Simulation summary

Task: estimate the r²SCAN result for Pt₂O₃F₂ (P1̄).
Answer: stiffness coefficient c24 9.0 GPa, stiffness coefficient c25 -1.6 GPa, stiffness coefficient c34 4.7 GPa and stiffness coefficient c35 -8.4 GPa

Q: What does r²SCAN give for TaCoGe(100) surface (Pnma) (Ta termination above Co)?
A: The isotropic part of the surface stress tensor (positive for tension) is -1.6 N/m.

Task: estimate the HSE12s result for Cu₂HfAs₂ (P3̄m1).
Answer: calculated Eg 0.0 eV

Task: estimate the HSE result for Ca2Ta2O7 (Fd-3m) (-1% biaxial strain in the (001) plane).
Answer: calculated Eg 3.8 eV

Task: estimate the r2SCAN+rVV10 result for KYTe₂ (R3̄m).
Answer: formation energy per atom -1.7 eV/atom

Task: estimate the r²SCAN result for CaCu (Cmcm).
Answer: λ at the reflectance dip 680 nm and reflectance at the dip 63 %

Q: What does r2SCAN with spin–orbit coupling give for Ra₃CdTa₂O₉ (P3̄m1)?
A: The VB spin splitting is 0.00 meV, the VB spin-splitting coefficient α is 0.00 eV Å, the CB split-off energy is 0.29 eV, the conduction-electron spin splitting is 0.00 meV and the spin-splitting parameter α of the conduction band is 0.00 eV Å.

Task: estimate the r²SCAN result for PdNb₄S₈ (P6₃/mmc).
Answer: V/N 18 Å³ per atom

Q: What does r2SCAN+rVV10 give for Tl₃Ce₃PaSe₈ (R3̄m)?
A: The Ce atomic magnetic moment μ(Ce) is 1.01 μ_B and the Pa atomic magnetic moment μ(Pa) is 0.94 μ_B.

Task: estimate the r²SCAN result for beta-Li₃PO₄.
Answer: stiffness coefficient c44 40.5 GPa, stiffness coefficient c55 51.3 GPa and stiffness coefficient c66 45.6 GPa

Q: What does r²SCAN give for EuFeOSe (P4/nmm)?
A: The PDOS(EF) of europium 5d orbitals per eV per atom of Eu is 0.10, the PDOS(EF) of europium 4f orbitals per eV per atom of Eu is 1.71, the PDOS(EF) of iron 3d orbitals per eV per atom of Fe is 1.34, the PDOS(EF) of oxygen 2p orbitals per eV per atom of O is 0.14 and the PDOS(EF) of selenium 4p orbitals per eV per atom of Se is 0.14.

Q: What does r²SCAN give for CaZnP (C2/m)?
A: The VB1–VB2 splitting is 0.76 eV.

Task: estimate the r²SCAN result for LaPd₂GaSi (P4/nmm).
Answer: ratio of absorption cross-section to particle volume for a small sphere suspended in water at wavelengths of 400 to 700 nm 28 μm²/μm³ and ratio of absorption cross-section to particle volume for a small sphere suspended in water at wavelengths of 700 to 1350 nm 6.0 μm²/μm³

Task: estimate the r2SCAN with HSE06 band edges result for a Zr/AlGaN₂ (0001) stack (remark: this method failed its lab check).
Answer: Schottky barrier to the conduction band 1.33 eV and Schottky barrier to the valence band 2.85 eV

Q: What does r²SCAN give for Sr2InRhO6 (P21/c)?
A: The maximum local spin magnetic moment μ_spin within a sphere is 0.93 μ_B and the min E(other magnetic orders) − min E(altermagnetic orders) is -11 meV per magnetic atom.

Task: estimate the r2SCAN+U result for Na2USnCl8 (P2/m).
Answer: Bader volume averaged over Na sites 9.7 Å³, Bader volume averaged over U sites 19.1 Å³, Bader volume averaged over Sn sites 23.3 Å³ and Bader volume averaged over Cl sites 35.6 Å³